Simulation summary

r2SCAN run on monoclinic InLi₄Rh (#11) finished: absorption cross section per particle volume (C_abs/V) for a small sphere immersed in water, 400 to 700 nm = 24 μm²/μm³, absorption cross section per particle volume (C_abs/V) for a small sphere immersed in water, 700 to 1350 nm = 5.7 μm²/μm³
r2SCAN shifted to the HSE06 gap with spin–orbit coupling run on monoclinic Na₃ScTe₆Y₂ (#12) finished: computed E_onset − E_g = 0.74 eV, E_onset (direct absorption, α = 10/μm) = 2.53 eV, α_dir(589 nm) = 0.68 per μm, ideal solar conversion efficiency of a 0.5 micron thick PV cell without phonon-assisted absorption = 11.7 %
r2SCAN+rVV10 run on trigonal Co₂La₆Pd (#162) finished: R at λ = 450 nm = 57 %, R at λ = 550 nm = 51 %, R at λ = 633 nm = 52 %, R at λ = 650 nm = 53 %
r2SCAN run on wurtzite-kesterite Cu₂S₄SiZn, for T = 600 K finished: median mean free path of heat carriers = 75 nm, v_median of heat-carrying phonons = 2.8 km/s, κ-weighted median phonon relaxation time = 20 ps
r2SCAN+SOC run on Mg3La2Zn3 (R3m), neutral Zn vacancy (site 1 of 3), 32-atom cell, from the pure elements finished: formation energy E_f = 0.71 eV
r2SCAN run on thenardite (Na2SO4) (Fddd) finished: formation energy per atom = -1.97 eV atom⁻¹; vs measured: formation enthalpy -1384.5 kJ/mol, or -2.0499 eV/atom (298 K)
HSE06 with spin–orbit coupling run on In0.0625Ga0.9375As0.875Sb0.125/Al0.125Ga0.875As on GaAs(001) finished: E_c(Al₀.₁₂₅Ga₀.₈₇₅As) - E_c(In₀.₀₆₂₅Ga₀.₉₃₇₅As₀.₈₇₅Sb₀.₁₂₅) = 0.146 eV, E_v(In₀.₀₆₂₅Ga₀.₉₃₇₅As₀.₈₇₅Sb₀.₁₂₅) - E_v(Al₀.₁₂₅Ga₀.₈₇₅As) = 0.318 eV, computed energy gap of In₀.₀₆₂₅Ga₀.₉₃₇₅As₀.₈₇₅Sb₀.₁₂₅ = 0.975 eV, computed energy gap of Al₀.₁₂₅Ga₀.₈₇₅As = 1.439 eV
r2SCAN with spin–orbit coupling run on cubic elpasolite Cs₂F₆KY, p-type conduction (remark: The holes are so heavy that they may hop rather than move in bands, which the calculation assumes) finished: thermopower S with 1e+18 carriers/cm³ at 600 K = 921 uV/K, thermopower S with 1e+19 carriers/cm³ at 600 K = 723 uV/K, thermopower S with 1e+20 carriers/cm³ at 600 K = 525 uV/K, thermopower S with 1e+21 carriers/cm³ at 600 K = 326 uV/K
r2SCAN+rVV10 run on MgCl₂(0001)/CaTa₄O₁₁(112̄0) junction finished: minimum interfacial distance = 2.75 Å, interfacial dipole shift = -1.70 eV
r2SCAN run on Sc4Mg3Ru (P4/mmm) finished: Sc 3d electron count per atom (filled states) = 2.0, occupied Sc 3d band center relative to the Fermi level = -1.30 eV, Ru 4d electron count per atom (filled states) = 7.5, occupied Ru 4d band center relative to the Fermi level = -2.20 eV
r2SCAN+U run on Mo2O3 (Pbca), (100) surface, on: cation finished: CO adsorption energy at a metal or metalloid cation site = -1.18 eV, H₂O adsorption energy at a metal or metalloid cation site = -1.30 eV, E_ads(CO) − E_ads(H₂O) on a metal or metalloid ion = 0.12 eV
r2SCAN run on MgSc4S5 (I4/m) finished: orbital-resolved DOS at E_F for Sc 3d (eV⁻¹ per Sc atom) = 0.95, orbital-resolved DOS at E_F for S 3p (eV⁻¹ per S atom) = 0.059